{"formula": "InGa4P5", "sg": "I-4m2", "xc": "r²SCAN", "volume of the conventional unit cell [Å³]": 425.2, "number of formula units Z": 2}
{"formula": "alpha-SnO", "sg": "P4/nmm", "xc": "LDA", "cell volume V (Z = 2) [Å³]": 66.74, "volume per atom [Å³]": 16.68}
{"formula": "PbCu6O8", "sg": "Fm-3m", "xc": "r²SCAN", "cell volume (Z = 4) [Å³]": 789.6}
{"formula": "Fe3ZnGe", "sg": "R-3m", "xc": "r²SCAN", "unit-cell volume (hexagonal axes) [Å³]": 409.2, "number of atoms in the cell": 30}
{"formula": "Y3ScO6", "sg": "R-3", "xc": "r²SCAN", "unit-cell volume (hexagonal axes) [Å³]": 846.2, "number of formula units Z": 6, "volume per atom [Å³]": 14.10}
{"formula": "NaMg3Ti7SiO16", "sg": "P1", "xc": "r2SCAN+U", "cell volume [Å³]": 310.5, "number of formula units Z": 1}
{"formula": "PdTaNbS6", "sg": "Cm", "xc": "PBE+D3(BJ)", "unit cell volume [Å³]": 333.9, "number of formula units Z": 2, "volume per atom [Å³]": 18.55}
{"formula": "K2MnVF8", "sg": "P2/c", "xc": "PBE+U", "unit-cell volume (Z = 2) [Å³]": 367.4}